| Compound | Symmetry | Method | ΔE_f [eV per atom] |
|---|---|---|---|
| full-Heusler Ni2HfSn | - | PBE+D3 | -0.5 |
| La6Ag2In | Immm | DFT (r2SCAN) | -0.2 |
| RbTa3Mo6Si18N36 | Amm2 | DFT (r2SCAN) | -1.2 |
| Y2GaSi2 | Immm | DFT (r2SCAN) | -0.8 |
| In3Al2BAs6 | Cm | DFT (r2SCAN) | -0.3 |
| ZnBe3Se4 | Amm2 | r2SCAN+rVV10 | -0.9 |
| Ta4HfNb3C4 | P1 | SevenNet-l3i5 (machine-learned potential) | -0.6 |
| Ga3SiCN3 | P3m1 | r2SCAN+rVV10 | -0.6 |